Task: estimate the r2SCAN meta-GGA result for TaSnSi₂CGe₃ in Cm.
Answer: volume of the unit cell (Z = 2) 333.7 Å³ and volume per atom 20.86 Å³

Task: estimate the MACE-MPA-0 (machine-learned potential) result for Ni₃AgCu₂ in P3m1.
Answer: cell volume V (Z = 1) 75.14 Å³

Task: estimate the r2SCAN meta-GGA result for AgCeCu₂ in P6₃/mmc (remark: doubtful).
Answer: unit-cell volume (8 atoms) 148.3 Å³ and volume per atom 18.53 Å³

Task: estimate the r2SCAN meta-GGA result for Ba6Gd2Te3O18 in Immm.
Answer: unit cell volume 903.6 Å³ and number of atoms in the cell 58